DFT results

According to HSE06+D3(BJ), diarsenic pentasulfide (C2/m) has a computed smallest direct gap of 2.154 eV.
At the HSE12+SOC level, LiVPtZn (F-43m) shows a computed smallest direct gap of 0.827 eV.
According to evGW@r2SCAN, antifluorite rubidium(I) oxide (at a pressure of 2 GPa) has a computed smallest direct gap of 4.609 eV.
At the ωB97X level, TiSnPtS6 (P3m1) ((0001) plane strained biaxially by -0.8%) shows a computed smallest direct gap of 5.585 eV.